DFT results

Li2Ce2Ge3 [Cmcm]
functional: r²SCAN
unit cell volume: 587.7 Å³
number of formula units Z: 4
volume per atom: 20.99 Å³

WN (tungsten mononitride) [P6_3/mmc]
functional: LDA
unit cell volume: 39.81 Å³
number of formula units Z: 2
volume per atom: 9.953 Å³